Compound & Space group & Functional & Result \\
\hline
intermetallic NbPtAl & F$\bar{4}$3m, No. 216 & r²SCAN & conventional cell volume 220.6 Å³; number of atoms in the cell 12; volume per atom 18.39 Å³ \\
FrHo$_{5}$S$_{8}$ (francium holmium sulfide) & C2/m, No. 12 & r2SCAN+rVV10 & unit cell volume 742.6 Å³; number of atoms in the cell 28; volume per atom 26.52 Å³ \\
TaNbWSi$_{6}$ (tantalum niobium tungsten silicide) & Fmm2, No. 42 & PET-OMat-S (machine-learned potential) & unit cell volume 519.2 Å³; number of atoms in the cell 36; volume per atom 14.42 Å³ \\
PbNi$_{2}$Re$_{2}$TeO$_{14}$ & P3, No. 143 & r2SCAN+U+rVV10 & cell volume V 273.0 Å³; number of formula units Z 1 \\